Calculated properties

r2SCAN predicts that rhombohedral FeAlH6 (R-3) has a stiffness matrix element C44 of 39.41 GPa, a maximum local spin moment of 0.906 μ_B, an isotropic Poisson ratio (VRH) of 0.131, a polycrystalline longitudinal sound velocity of 6.219 km s⁻¹, a S-wave velocity of the polycrystalline material of 4.053 km s⁻¹ and a Debye temperature derived from elastic moduli of 683.7 K.